Computed values

crystal  functional  separation work [J m-2]  minimum distance across the interface d$_{min}$ [angstrom]  interfacial dipole shift [eV]
Pm-3m KZnF3(100) on Pbam PbZrO3(001)  r2SCAN+rVV10  1.72  1.96  0.868